Simulation summary

Pd3PtNi6 [Cm], 36% unlike-species pairs, Cm ordering by PET-OMat-S (machine-learned potential) → energy relative to the Pm order with 54% unlike pairs -11.52 meV/atom